When Mg<sub>4</sub>S<sub>5</sub>Zn (P2<sub>1</sub>) is calculated with r²SCAN, averaged at 300 K, over all directions, the direction-averaged hole mass is 1.50 m0.